Computed values

Compound & Symmetry & Method & Result \\
\hline
ZnCdO2 & P-4m2 & DFT (PBEsol) & unit cell volume 55.04 Å³; number of formula units Z 1; volume per atom 13.76 Å³ \\
Rh2BaSb2 & I4/mmm & r2SCAN+rVV10 & cell volume (Z = 2) 245.0 Å³ \\
Lu2Se3 & C2/m & DFT-LDA & cell volume (Z = 4) 499.9 Å³; volume per atom 24.99 Å³ \\
Al5Sb3Te3 & Cm & r2SCAN+rVV10 & unit cell volume 669.9 Å³; number of formula units Z 2 \\
Al2AgSe4 & P-42m & rMS-RPBEl & volume of the conventional unit cell 183.5 Å³; number of formula units Z 1 \\
Zn2MgSSe2 & I-4m2 & DFT (PBEsol) & cell volume V (12 atoms) 269.0 Å³; volume per atom 22.41 Å³ \\
SnO & Pmn2_1 & r2SCAN+rVV10 & volume of the conventional unit cell 76.08 Å³; number of formula units Z 2 \\
GeSiO4 & P2_1/c & DFT (PBE) & unit cell volume 107.1 Å³; number of formula units Z 2 \\
PbGe5SiC & Pmm2 & HISS+SOC & unit cell volume (Z = 1) 163.9 Å³ \\
VNbC & P4/nmm & PET-MAD-S 1.6 (machine-learned potential) & cell volume 73.01 Å³; number of formula units Z 2; volume per atom 12.17 Å³ \\
HfZrO4 & P-4m2 & DFT (PBEsol) & volume of the conventional unit cell 66.12 Å³; number of atoms in the cell 6 \\
NaBaBi & P-62m & r2SCAN+rVV10 & cell volume 328.2 Å³; number of formula units Z 3 \\
LaSb & P4/mmm & DFT (PBEsol) & unit cell volume 57.98 Å³; number of formula units Z 1; volume per atom 28.99 Å³ \\
B1 InN & - & DFT (PBEsol) & unit cell volume (Z = 4) 99.95 Å³; volume per atom 12.49 Å³ \\
BeHgO2 & P1 & r2SCAN+rVV10 & unit-cell volume 390.7 Å³; number of atoms in the cell 32; volume per atom 12.21 Å³ \\
TaTiVGe3 & Imm2 & PET-OMat-S (machine-learned potential) & conventional cell volume (12 atoms) 205.9 Å³; volume per atom 17.16 Å³ \\
Mn2CrTe3 & C2/m & MACE-MPA-0 (machine-learned potential) & volume of the conventional unit cell 567.0 Å³; number of formula units Z 4 \\
SrCaZr2N4 & P4mm & DFT-LDA & volume of the conventional unit cell (8 atoms) 126.9 Å³; volume per atom 15.87 Å³ \\
PtRu2Ta & I-4m2 & r2SCAN+rVV10 & volume of the unit cell 117.5 Å³; number of formula units Z 2 \\
AlGa4Ir & I4/mcm & r2SCAN+rVV10 & volume of the conventional unit cell 393.9 Å³; number of atoms in the cell 24 \\
SnPtYLi & F-43m & r2SCAN meta-GGA & cell volume V 301.3 Å³; number of formula units Z 4; volume per atom 18.83 Å³ \\
La6SbAs2Te3 & C2/m & DFT (PBEsol) & volume of the conventional unit cell 753.0 Å³; number of formula units Z 2 \\
Li2SeO4·H2O & P2_1 & r2SCAN meta-GGA & unit cell volume 223.8 Å³; number of atoms in the cell 20 \\
VZrCN & P3m1 & SevenNet-0 (machine-learned potential) & cell volume 44.32 Å³; number of atoms in the cell 4 \\
CrRh2Sn & I4/mmm & rev-vdW-DF2 & volume of the conventional unit cell (8 atoms) 120.1 Å³ \\
BaSrAuZn & R3m & SevenNet-l3i5 (machine-learned potential) & unit cell volume (hexagonal axes, 12 atoms) 465.1 Å³ \\
InAl2GaP3Sb & Pm & r2SCAN meta-GGA & unit cell volume (8 atoms) 190.0 Å³ \\
ordered Cu3Sb1.5As0.5 & R-3m & DFT (PBEsol) & unit cell volume (hexagonal axes) 586.8 Å³; number of atoms in the cell 30 \\
Al3W2Ge & P1 & r2SCAN meta-GGA & unit cell volume (18 atoms) 270.2 Å³ \\
AgAuBi2O4 & C2/m & r2SCAN+D4 & cell volume 285.5 Å³; number of formula units Z 2 \\
TaW8 & I4/mmm & DFT (PBEsol) & unit cell volume (18 atoms) 285.9 Å³; volume per atom 15.88 Å³ \\
TaNbAsP & Pc & SevenNet-l3i5 (machine-learned potential) & unit cell volume (8 atoms) 134.9 Å³; volume per atom 16.86 Å³ \\